When SnZn$_3$S$_4$ [I$\bar{4}$2m] is calculated with DFT-r2SCAN, the volume of the unit cell (Z = 2) is 360.7 Å³.
When Mn3TeO6 [R-3] is calculated with r2SCAN+U+rVV10, the volume of the conventional unit cell (hexagonal axes, 60 atoms) is 724.8 Å³.